First-principles data

At the Stillinger-Weber (force field) level, Hg6CdSeS6 (space group Imm2) shows a unit cell volume (28 atoms) of 713.4 Å³.
According to r2SCAN, Fe17Th2 (space group R-3m) has a unit cell volume (hexagonal axes) of 804.8 Å³, a number of formula units Z of 3 and a volume per atom of 14.12 Å³.
According to PBE, TaZrGe2 (space group Immm) has a unit cell volume (Z = 2) of 145.3 Å³.
At the SCAN+rVV10 level, Ge2Te (space group P2_1/m) shows a unit cell volume of 164.3 Å³ and a number of formula units Z of 2.